Sc5HfMn4 (P4/mmm) by PBEsol (remark: without LO-TO splitting) -> highest zone-center phonon frequency 237 cm-1
AgSbS (C2/m), at 6 GPa by r2SCAN (remark: without LO-TO splitting) -> highest zone-center phonon frequency 304 cm-1
Au1 Zn1 (P-6m2), lattice parameters set to AuAl values by PET-OMAD-S (machine-learned potential) (remark: without LO-TO splitting) -> highest zone-center phonon frequency 158 cm-1
MgYRhCu (F-43m) by PET-OMat-S (machine-learned potential) (remark: without LO-TO splitting) -> highest zone-center phonon frequency 238 cm-1
dicobalt boride (Co2B) (C2/m) by SevenNet-0 (machine-learned potential) (remark: without LO-TO splitting) -> highest zone-center phonon frequency 701 cm-1
Nb2C (P-3m1), -1.2% uniaxial strain along [0001] by CHGNet 0.3.0 (machine-learned potential) (remark: without LO-TO splitting) -> highest zone-center phonon frequency 399 cm-1
Ge2AsS2 (C2/m) by r2SCAN+rVV10 (remark: has imaginary modes; without LO-TO splitting) -> highest zone-center phonon frequency 348 cm-1
Fe1 In4 Sc2 Sn2 (I4/mmm) by r2SCAN (remark: without LO-TO splitting) -> highest zone-center phonon frequency 246 cm-1